Computed values

[r2SCAN with HSE06 band edges] Y2MoO3(SeO3)3 (P-1), interstitial H: zero-phonon transition energy for hole capture by the q = 0 defect = 2.82 eV, dFC (hole capture, initial charge state 0) = 0.74 eV, average phonon energy ⟨ħω⟩ for hole trapping at a defect of charge 0 = 87 meV, lower-bound Huang-Rhys factor for capture of a hole by the defect with charge 0 = 8.5, classical activation energy for non-radiative capture of a hole by the defect with charge 0 = 1.45 eV, luminescence band maximum for radiative capture of a hole by the defect with charge 0 = 2.08 eV
[r2SCAN] orthorhombic GaNTi2 (#63), (011) surface: workfunction = 3.78 eV
[r2SCAN+U] tetragonal Cl5Cs2OU (#107): size of the spin moment per uranium atom with spin-orbit interaction included = 0.73 μ_B, net spin magnetisation including spin-orbit coupling = 0.94 μB per formula unit
[PBE0] wurtzite AlN (#186), Si_Al–Si_Al pair: transition level (2+/0) above Ev = 5.20 eV
[r2SCAN] triclinic Mg2O7Ta2 (#2), T = 600 K: cutoff frequency for 50% of the phonon heat transport in 100 nm grains = 76 cm^-1, cutoff frequency for 90% of the phonon heat transport in 100 nm grains = 434 cm^-1
[r2SCAN, from the optical spectrum] cubic N4SiTa3 (#221): intraband plasma frequency = 8.97 eV
[r2SCAN] L21 HfRu2Sn, (331) surface: workfunction = 4.16 eV
[sX-LDA] cubic BaO6SeSrZn (#216): computed VBM–CBM gap = 2.50 eV
[MACE-MPA-0 (machine-learned potential)] orthorhombic ordered Hf0.25Ti1.75N2O (#44): average volume per atom = 14.8 Å^3/atom
[r2SCAN] Sr10Al4Si6O (Immm): E_form = -0.72 eV per atom
[r2SCAN+rVV10] cubic As2Sn (#205): plasma energy = 3.04 eV, rms Fermi velocity ⟨v_F²⟩^(1/2) = 5.43 ×10⁵ m/s, ρλ = 30.6 ×10⁻¹⁶ Ω m²
[r2SCAN] trigonal Ni2Se3Zn (#164): average Zn Bader charge = 0.54 e, average Ni Bader charge = 0.33 e, average Se Bader charge = -0.40 e